Simulation summary

compound, symmetry, functional, mean interband ε2 from 800 to 2500 nm
La2NiN, Cmcm, r2SCAN meta-GGA, 21
La2Ru3PtGe4, P-4m2, r2SCAN meta-GGA, 24
Ba5La3S8, R-3m, r2SCAN+rVV10, 0.91
Sc3Zn4Ga4, Immm, r2SCAN meta-GGA, 29
Eu2PdSi3, P6/mmm, r2SCAN meta-GGA, 21
CaZrNi2As2, P6_3/mmc, r2SCAN meta-GGA, 18
Ca2NiCuP2, P-6m2, r2SCAN meta-GGA, 12
Hf2ZrSn, Cmcm, r2SCAN meta-GGA, 35
TiAgIn2, P4/mmm, r2SCAN meta-GGA, 28
La3PtCu2In3, P-62m, r2SCAN meta-GGA, 33
Sc2B3C, Pmm2, r2SCAN meta-GGA, 8.8
TiCoIrGe, I-4m2, r2SCAN meta-GGA, 30
Sc4Pt3Al16, P4/mmm, r2SCAN meta-GGA, 31
Au6Zn2Ge, C2/m, r2SCAN meta-GGA, 61
SmZn2Al2, I4/mmm, r2SCAN meta-GGA, 29
YRhAl, P-62m, r2SCAN meta-GGA, 44
Sr2PdAu3, Pmm2, r2SCAN meta-GGA, 11
Sc2ZnSb, Amm2, r2SCAN meta-GGA, 21
Ti2InB2, Cmmm, r2SCAN meta-GGA, 26
Ru2IrGa3, P4/mmm, r2SCAN meta-GGA, 11
Ta2CTe2, P-3m1, r2SCAN+rVV10, 24
NbCr3Ga2C2, P3m1, r2SCAN meta-GGA, 36
La3Zn3Si2, Cmcm, r2SCAN meta-GGA, 27
Zr3Ru2IrGa3, P-62m, r2SCAN meta-GGA, 35